Simulation summary

* Sr2PdO3 (strontium palladium oxide) (Immm): HSE06 with spin-orbit coupling where it matters, at 300 K HSE06 electron DOS mass 2.11 m_0
* BaTaO2N (P4/mmm): HSE06 with spin-orbit coupling where it matters, at 300 K HSE06 electron DOS mass 0.41 m_0
* SrGa2As2O7 (R32): HSE06 with spin-orbit coupling where it matters, at 300 K HSE06 electron DOS mass 4.81 m_0
* Ba3SrTi4O12 (I4mm), carriers: electrons: HSE06 with spin-orbit coupling where it matters, at 300 K HSE06 electron DOS mass 1.15 m_0